compound & symmetry & case & functional & remark & result \\
\hline
W$_{3}$Te$_{2}$Se$_{4}$ & P$\bar{6}$m2 & point defect V$_{Te}$, in the growth that favours it most & r²SCAN+rVV10 with HSE06 band edges & - & formation energy with Fermi level at valence band top (charge +1) 1.75 eV; formation energy with Fermi level at valence band top (charge 0) 1.58 eV; formation energy with Fermi level at valence band top (charge -1) 2.77 eV; formation energy with Fermi level at valence band top (charge -2) 4.05 eV \\
Ag$_{2}$CdZn$_{3}$Ga$_{2}$S$_{8}$ & P1 & point defect V$_{Ag}$, site 1a at 0 0 0, in the growth that favours it most & r²SCAN with HSE06 band edges & further charges may be stable & formation energy with Fermi level at valence band top (charge +1) 1.48 eV; formation energy with Fermi level at valence band top (charge 0) 1.28 eV; formation energy with Fermi level at valence band top (charge -1) 1.58 eV \\
BiCuW$_{2}$O$_{8}$ (bismuth copper tungsten oxide) & P$\bar{1}$ & point defect H$_{i}$, in the growth that favours it most & r²SCAN with HSE06 band edges & - & formation energy with Fermi level at valence band top (charge +1) -0.22 eV; formation energy with Fermi level at valence band top (charge 0) 1.46 eV; formation energy with Fermi level at valence band top (charge -1) 3.30 eV \\
wurtzite ZnSe & P63mc & In on Zn's site, in the growth that favours it most & r²SCAN with HSE06 band edges & further charges may be stable & formation energy with Fermi level at valence band top (charge +1) -1.06 eV; formation energy with Fermi level at valence band top (charge -1) 3.94 eV \\
Cu$_{3}$P$_{4}$S$_{3}$Br$_{3}$ & Pnma & point defect Te$_{Br}$, site 8d at 0.2 0.05 0.84, in equilibrium with the phases into which the crystal would decompose & r²SCAN with HSE06 band edges & - & formation energy with Fermi level at valence band top (charge +1) 0.63 eV; formation energy with Fermi level at valence band top (charge 0) 1.02 eV; formation energy with Fermi level at valence band top (charge -1) 2.43 eV \\
SbAs3Se6 & P21/m & Sb on As's site, site 2e at 0.91 0.25 0.15, in the growth that favours it most & r²SCAN+rVV10 with HSE06 band edges & - & formation energy with Fermi level at valence band top (charge 0) -0.01 eV \\
Ag2SnSe3 & Imm2 & interstitial Ag, in the growth that favours it most & r²SCAN+rVV10 with HSE06 band edges & - & formation energy with Fermi level at valence band top (charge +1) 0.36 eV; formation energy with Fermi level at valence band top (charge 0) 0.41 eV \\
Ba-Mg-Bi compound BaMg$_{2}$Bi$_{2}$ & P$\bar{3}$m1 & point defect H$_{i}$, in the growth that favours it most & r²SCAN+rVV10 with HSE06 band edges & - & formation energy with Fermi level at valence band top (charge +1) 1.35 eV; formation energy with Fermi level at valence band top (charge -1) 1.69 eV \\
TbSF & P4/nmm & Br on S's site, in the growth that favours it most & r²SCAN with HSE06 band edges & - & formation energy with Fermi level at valence band top (charge +1) -1.95 eV; formation energy with Fermi level at valence band top (charge 0) 0.20 eV \\
ordered Mg$_{0.5}$Cd$_{0.5}$Te & I$\bar{4}$2d & point defect V$_{Cd}$, in the growth that favours it most & r²SCAN+rVV10 with HSE06 band edges & - & formation energy with Fermi level at valence band top (charge -2) 3.87 eV \\
TiSnO3 & P21/m & V on Ti's site, in the growth that favours it most & r²SCAN+rVV10 with HSE06 band edges & further charges may be stable & formation energy with Fermi level at valence band top (charge -1) 2.13 eV; formation energy with Fermi level at valence band top (charge -2) 4.77 eV; formation energy with Fermi level at valence band top (charge -3) 7.37 eV \\
BaSc$_{2}$Si$_{3}$O$_{10}$ & P2$_{1}$/m & point defect Mg$_{Sc}$, in the growth that favours it most & r²SCAN with HSE06 band edges & - & formation energy with Fermi level at valence band top (charge +1) 1.49 eV; formation energy with Fermi level at valence band top (charge 0) 1.85 eV; formation energy with Fermi level at valence band top (charge -1) 3.08 eV \\
BaBi$_{2}$O$_{4}$ (barium bismuth oxide) & C2/m & point defect Cl$_{O}$, site 4i at 0.34 0 0.58, in the growth that favours it most & r²SCAN+rVV10 with HSE06 band edges & further charges may be stable & formation energy with Fermi level at valence band top (charge +1) -0.89 eV; formation energy with Fermi level at valence band top (charge 0) 2.80 eV \\
lithium hexatitanate & C2/m & point defect V$_{Ti}$, site 4i at 0.23 0 0.77, in the growth that favours it most & r²SCAN with HSE06 band edges & further charges may be stable & formation energy with Fermi level at valence band top (charge -2) 8.80 eV; formation energy with Fermi level at valence band top (charge -3) 11.41 eV; formation energy with Fermi level at valence band top (charge -4) 13.12 eV \\
rhombohedral BiI3 & R-3 & interstitial Li, in equilibrium with the phases into which the crystal would decompose & r²SCAN+rVV10 with HSE06 band edges & further charges may be stable & formation energy with Fermi level at valence band top (charge +1) -1.61 eV; formation energy with Fermi level at valence band top (charge 0) 0.85 eV \\
CH10AlFN2O6P2 & Cmcm & O on F's site, in equilibrium with the phases into which the crystal would decompose & r²SCAN+rVV10 with HSE06 band edges & further charges may be stable & formation energy with Fermi level at valence band top (charge 0) 3.33 eV; formation energy with Fermi level at valence band top (charge -1) 6.03 eV \\